Formula, Symmetry, System, Theory, Remark, Result
In5NAs4, No. 44, "mercury substituting for indium (next to 2 N), 1 out of 15", PET-OMat-S (machine-learned potential), -, substitutional energy 0.96 eV
CaMg2S3, No. 71, -, r²SCAN, -, unit-cell parameter a 3.779 Å; lattice parameter b 5.444 Å; length of lattice vector c 11.37 Å; calculated density 2.624 g cm⁻³; avg. NN distance rNN 2.616 Å; average distance from S to its 6 nearest neighbors 2.693 Å
Cu6NbVTe8, P-42m, "V on Nb's site, in the growth that favours it most", r²SCAN+rVV10 with HSE06 band edges, -, formation energy in the 0 charge state with the Fermi level at the valence band maximum -0.01 eV
SmMnO3, No. 62, -, r²SCAN, 4f moments left out, magnetization M 0.00 μB/atom
Hf2FeRu, No. 123, -, r²SCAN, -, plasma energy ħω_p 3.65 eV; square root of the mean-square Fermi velocity 5.82 ×10⁵ m/s; electrical resistivity times electron MFP 22.4 ×10⁻¹⁶ Ω m²; minimum plasma frequency 3.25 eV; plasma frequency along the direction where it is highest 3.83 eV; resistivity × MFP along the best axis 20.0 ×10⁻¹⁶ Ω m²
Gd2TiMoO8, No. 82, -, r²SCAN, -, effective density of states for holes at T = 300 K 8e+20 cm⁻³; energy offset ΔE to the next same-spin valence band 0.00 eV; ΔE to VB top of opposite spin 0.00 eV
Eu2H3Cl, No. 164, biaxially strained by +1.6% in the (0001) plane, PBEsol+SOC, -, largest local spin magnetic moment μ_spin 6.587 Bohr magnetons; largest orbital moment magnitude on any atom 0.113 Bohr magnetons
KCu6Cl12, No. 148, -, r²SCAN+rVV10, -, magnetization M 0.26 μB/atom
IrSi(011)/Tl(0001) interface, -, -, r²SCAN+rVV10, -, interfacial work of separation 1.47 J/m^2; adhesion energy Wad (capped at twice the metal's surface energy) 0.94 J/m^2; angle of contact 0 degrees; interfacial distance 2.11 Å
Al8PAs5Sb2, No. 8, "neutral aluminum vacancy (site 4 of 8), vs. pure elements, 32 atoms/cell", DFT-LDA, doubtful: it includes the strain energy of another functional's geometry, E_f 3.39 eV
Ni3OF5, No. 1, -, r²SCAN+U shifted to the HSE06 gap, -, long-wavelength index of refraction 1.68; high-frequency relative permittivity 2.83; optical constant n at 589 nm 1.74; Δn(λ → ∞) 0.048; birefringence (λ = 589 nm) 0.055; Abbe coefficient 14
amorphous Al39La37Mg24 oxide, -, -, r²SCAN+rVV10, a learned potential made the glass, mass density (ρ) 4.58 g cm⁻³
AgAlBr4, No. 112, -, "HSE06, with r²SCAN's spin-orbit correction", -, calculated bandgap of the photodiode absorber 4.36 eV
Zn3Sn3P4, No. 119, -, r²SCAN+rVV10, -, E_form -0.16 eV/atom
Rb3In(IO3)6, P-1, -, r²SCAN, -, static εr 8.5
Nb5N6, No. 193, -, HSE, -, calculated energy band gap 0.00 eV